SevenNet-l3i5 (machine-learned potential) predicts that Ba2TlTaO6 [Fm-3m, No. 225] has a lowest zone-centre optic mode frequency (negative when imaginary) of -88.23 cm^-1. MACE-MPA-0 (machine-learned potential) gives NbMoN [P31m, No. 157] a lowest zone-centre optic mode frequency (negative when imaginary) of 90.74 cm^-1.